Computed values

| Crystal | Theory | Calculated second layer's gap [eV] |
|---|---|---|
| In0.25Al0.5Ga0.25N/In0.0625Ga0.9375N on GaN(0001) | HSE06 with spin–orbit coupling | 2.962 |